r2SCAN predicts that In2Ge (space group I-4m2) has a density of 6.62 g/cc, a cohesive energy per atom of 2.86 eV/atom and an electronic DOS g(E_F) of 0.34 per eV per atom.
r2SCAN gives Fe–Co–B amorphous alloy (59 at.% Fe, 9 at.% Co and 32 at.% B) (remark: a learned potential made the glass) a density of 7.204 g/cc, an average number of nearest neighbors per atom of 11.92, a bond length (mean) of 2.392 Å and an energy of formation from the elements of -0.033 eV/atom.
r²SCAN+rVV10 gives a-Ta0.39Al0.37Zr0.24Ox (remark: a learned potential made the glass) a density of 5.936 g/cc, an E of 117.997 GPa, an average cation CN of 5.550, a bond length (mean) of 1.973 Å and an energy of formation from the elements of -3.220 eV/atom.
a learned potential predicts that amorphous Si46Y28Al26 oxynitride with 12% N has a density of 3.421 g/cc, a number density of 76.880 atoms/nm³ and an average cation coordination of 4.813.
r²SCAN+rVV10 predicts that a-Si-B-O-N (cation ratio Si:B = 84:16, N/(N+O) = 0.74) (remark: a learned potential made the glass) has a density of 2.794 g/cc, an E of 189.823 GPa, an average cation CN of 3.835, a bond length (mean) of 1.684 Å and an energy of formation from the elements of -1.425 eV/atom.
r²SCAN+rVV10 predicts that a-Hf0.67Al0.33Ox (remark: a learned potential made the glass) has a density of 7.79 g/cc.
r2SCAN predicts that LaCuOTe (space group P4/nmm, tetragonal) has a density of 7.03 g/cc, a ΔE vs. competing phases of 9 meV/atom and a cohesive energy per atom of 5.32 eV/atom.
r²SCAN+rVV10 predicts that Ca2OCl2 (space group R-3m, rhombohedral) has a density of 2.67 g/cc, a ΔE vs. competing phases of 169 meV/atom and a cohesive energy per atom of 4.83 eV/atom.